Task: estimate the r2SCAN with HSE06 band edges result for a fluorine-on-arsenic antisite defect in BaMgAsF (P4/nmm, No. 129) (under the most favorable growth conditions for the defect) (remark: further charges may be stable).
Answer: E_form at the VBM (q = +2) -0.70 eV and E_form at the VBM (q = 0) 1.70 eV

Q: What does HSE06+SOC give for holes in C4H6N11NaO2 (C2/c)?
A: The 300 K Seebeck coefficient when doped to 1e+18 carriers per cubic centimeter is 628 μV/K, the 300 K Seebeck coefficient when doped to 1e+19 carriers per cubic centimeter is 430 μV/K, the 300 K Seebeck coefficient when doped to 1e+20 carriers per cubic centimeter is 238 μV/K and the 300 K Seebeck coefficient when doped to 1e+21 carriers per cubic centimeter is 72 μV/K.

Task: estimate the r2SCAN+SOC result for valence-band holes in AgCd2AlS4 (I-42m, No. 121).
Answer: 900 K Seebeck coefficient when doped to 1e+18 carriers per cubic centimeter 820 μV/K, 900 K Seebeck coefficient when doped to 1e+19 carriers per cubic centimeter 622 μV/K, 900 K Seebeck coefficient when doped to 1e+20 carriers per cubic centimeter 423 μV/K and 900 K Seebeck coefficient when doped to 1e+21 carriers per cubic centimeter 222 μV/K

Task: estimate the r2SCAN with HSE06 band edges result for S on P's site in PdP2 (C2/c) (in the growth that favours it most) (remark: further charges may be stable).
Answer: formation energy ΔEf with the Fermi level at the center of the bandgap 0.49 eV

Task: estimate the r2SCAN+rVV10 result for C12H20MnN6O8S2 (C2/m, No. 12).
Answer: mean combined spin moment of each Mn atom and the polarization it induces 5 μ_B

Task: estimate the r2SCAN result for Na3CaB5O10 (P-1, No. 2).
Answer: K0 49 GPa

Q: What does r2SCAN give for CsMgCoH6 (P312, No. 149)?
A: The mean atoms-in-molecules (AIM) basin volume for Cs is 39.9 Å^3, the mean atoms-in-molecules (AIM) basin volume for Mg is 6.1 Å^3, the mean atoms-in-molecules (AIM) basin volume for Co is 12.2 Å^3 and the mean atoms-in-molecules (AIM) basin volume for H is 9.9 Å^3.

Task: estimate the r2SCAN+rVV10 result for the R-3c AlF3(01-12)/P42/mnm MgF2(100) interface.
Answer: ideal work of separation (W_sep) 1.26 J/m^2, shortest nearest-neighbour distance across the interface 1.78 Å and interface dipole (ID) 1.96 eV

Task: estimate the r2SCAN result for La2Pd4Al3Si (P-4m2, No. 115).
Answer: E_f -0.9 eV/atom

Q: What does HSE06 give for SrCoPdO6 (P-31m, No. 162) (uniaxial ε_[0001] = +2%, ε⊥ = 0) (remark: doubtful)?
A: The net magnetization is 0.1 μB/atom.

Q: What does r2SCAN give for YZrRu4 (F-43m)?
A: The density of electronic states at εF is 0.55 per eV per atom.

Q: What does r2SCAN give for WMo2PtN (P4/mmm, No. 123)?
A: The wavelength of the reflectance dip is 570 nm and the R at the reflectance dip is 53 %.

Task: estimate the r2SCAN+rVV10 result for BeSb2F12 (P1, No. 1).
Answer: Sb 5s electron count per atom (filled states) 0.6, occupied Sb 5s band center relative to the valence band maximum -7.04 eV, Sb 5p electron count per atom (filled states) 0.8, occupied Sb 5p band center relative to the valence band maximum -3.66 eV, F 2p electron count per atom (filled states) 5.6 and occupied F 2p band center relative to the valence band maximum -1.74 eV

Task: estimate the r2SCAN+rVV10 result for Cs4NpS4 (I-42m).
Answer: n-type DOS effective mass 19 mₑ, effective DOS Nc (T = 300 K) 2.1e+21 cm^-3, energy offset of the next same-spin conduction band 0.10 eV, hole mass 44 mₑ, density-of-states mass md* for holes 19 mₑ and effective valence band density of states (300 K) 2e+21 cm^-3

Task: estimate the HSE06 result for Cs8Sb2Te (Immm, No. 71).
Answer: calculated smallest direct band-gap energy Eg,dir 1.39 eV, calculated electronic band gap Eg with SOC included 1.04 eV and calculated smallest direct gap including spin–orbit coupling (SOC) 1.29 eV

Q: What does r2SCAN give for Ga6N2P3As (Cm)?
A: The mean nearest-neighbor distance dNN(Ga) is 2.074 Å.

Q: What does r2SCAN+rVV10 give for Ba2CuSb2 (C2/m, No. 12)?
A: The CIE 1976 lightness is 71, the a* is -3, the CIELAB yellow-blue coordinate b* is 3 and the chroma in the CIE L*a*b* colour space is 5.

Q: What does r2SCAN give for Y5Si2Sb (I4/mcm, No. 140)?
A: The electric field gradient Vzz at Si is 1.89 ×10²¹ V/m², the η of the EFG at Si is 0.71, the electric field gradient Vzz at Sb is 2.68 ×10²¹ V/m², the η of the EFG at Sb is 0.00, the magnitude of CQ(Sb) is 35.2 MHz and the highest-frequency Sb NQR line is 10.6 MHz.

Task: estimate the HSE06 result for CaSb2O4 (C2/m, No. 12).
Answer: strong-absorption onset (α = 10 μm⁻¹) 4.341 eV, reflectance R at λ = 589 nm 14.96 %, index of refraction n for 589 nm light 2.261, k at 589 nm 0.000, index of refraction n for 193 nm light 2.338 and k at 193 nm 1.202

Task: estimate the HSE06+SOC result for valence-band holes in Mg4ZrN4 (P-1, No. 2).
Answer: 600 K Seebeck coefficient when doped to 1e+18 carriers per cubic centimeter 747 μV/K, 600 K Seebeck coefficient when doped to 1e+19 carriers per cubic centimeter 549 μV/K, 600 K Seebeck coefficient when doped to 1e+20 carriers per cubic centimeter 352 μV/K and 600 K Seebeck coefficient when doped to 1e+21 carriers per cubic centimeter 163 μV/K

Q: What does r2SCAN give for Na2TiO3 (C2/c, No. 15) (absolute temperature 600 K)?
A: The a-axis lattice thermal conductivity of a single 100 nm grain is 3.8 W/(m K), the b-axis lattice thermal conductivity of a single 100 nm grain is 2.4 W/(m K) and the phonon thermal conductivity in the c direction inside one 100 nm grain is 4.7 W/(m K).

Q: What does r2SCAN+rVV10 give for La4InBiN (Cmcm)?
A: The net spin moment μS from a spin-orbit calculation is 0.48 μB per formula unit.

Q: What does HSE06 give for Ag2Al2SnS6 (C2/m, No. 12)?
A: The calculated smallest direct band-gap energy Eg,dir is 2.73 eV, the calculated electronic band gap Eg with SOC included is 2.43 eV and the calculated smallest direct gap including spin–orbit coupling (SOC) is 2.73 eV.

Q: What does r2SCAN give for La4CoGa12 (Im-3m, No. 229)?
A: The volume is 20 A^3/atom.

Task: estimate the r2SCAN result for Li4Ca3Ge2N6 (C2/m, No. 12).
Answer: volume 12 A^3/atom

Q: What does r2SCAN+U+rVV10 give for Cs2VBr5 (I4mm)?
A: The net magnetization is 0.2 μB/atom.

Q: What does RPA@r2SCAN give for CaPdO3 (P6322, No. 182)?
A: The E_f is -1.6 eV/atom.

Task: estimate the r2SCAN-L result for a 2D slab of WSnS2Se2 (Cm, No. 8) (2 layers thick).
Answer: calculated band gap Eg 0.0 eV

Task: estimate the r2SCAN+rVV10 result for BiOAt (P4/nmm, No. 129).
Answer: electric field gradient Vzz at Bi -9.27 ×10²¹ V/m², η of the EFG at Bi 0.00, magnitude of CQ(Bi) 94.6 MHz, highest-frequency Bi NQR line 15.8 MHz, electric field gradient Vzz at O -1.49 ×10²¹ V/m² and η of the EFG at O 0.00

Q: What does r2SCAN give for the crystalline Ta–amorphous HfO2 interface, interfacial oxygen 7 nm⁻² (remark: a learned potential made the glass; this method failed its lab check)?
A: The effective work function of the metal on the dielectric is 3.857 eV.

Task: estimate the r2SCAN result for Li4Mg2HgGa (P-4m2, No. 115).
Answer: ρλ product along the least favorable axis 15.5 ×10⁻¹⁶ Ω m²

Q: What does r2SCAN give for NbP (niobium monophosphide) (P-6m2, No. 187)?
A: The E_f is -1.1 eV/atom.